## monoclinic AlIn3N4 (Cm, #8)
DFT (PBEsol) results
unit cell volume: 225.9 Å³
number of formula units Z: 2

## D022 TaAl3 (I4/mmm)
HISS+SOC results
unit cell volume: 124.3 Å³
number of formula units Z: 2
volume per atom: 15.53 Å³

## tetragonal Ba2CuWO6 (I4/mmm, #139)
r2SCAN meta-GGA results
unit cell volume: 269.6 Å³
number of formula units Z: 2

## hexagonal MgLaSn (P63/mmc, #194)
OFR2 results
unit cell volume (Z = 2): 161.7 Å³

## triclinic ZrMo4O14 (P-1, #2)
rev-vdW-DF2 results
unit cell volume: 285.8 Å³
number of atoms in the cell: 19

## AcCu2GeSi (I4mm)
r2SCAN meta-GGA results
unit cell volume (Z = 2): 186.5 Å³

## tetragonal CsNi2Te2 (I4/mmm, #139)
DFT (PBE) results
unit cell volume: 273.5 Å³
number of formula units Z: 2
volume per atom: 27.35 Å³

## tetragonal TiAu8 (I4/mmm, #139)
SevenNet-0 (machine-learned potential) results
unit cell volume: 320.4 Å³
number of atoms in the cell: 18

## cubic BaTaF7 (Pa-3, #205)
r²SCAN+rVV10 results
unit cell volume: 949.7 Å³
number of formula units Z: 8

## tetragonal TaP (tantalum phosphide) (I41md, #109)
OFR2 results
unit cell volume (8 atoms): 125.0 Å³

## tetragonal TlVF6 (P42/mcm, #132)
r2SCAN meta-GGA results
unit cell volume: 269.0 Å³
number of atoms in the cell: 16
volume per atom: 16.81 Å³

## tetragonal KLiCdTe2 (I-4m2, #119)
DFT (PBEsol) results
unit cell volume: 301.9 Å³
number of formula units Z: 2
volume per atom: 30.19 Å³